compound	symmetry	theory	total magnetic moment per atom [Bohr magnetons per atom]
Ba₂AgO₃	No. 71	hybrid DFT (HSE06)	0.00
NiCr(CN2)2	Pnnm	r2SCAN+rVV10	0.25
NiKF₅	No. 15	DFT (r2SCAN)	0.00
In₄Mg₅Li₆Cl₂₀	No. 12	r2SCAN+rVV10	0.00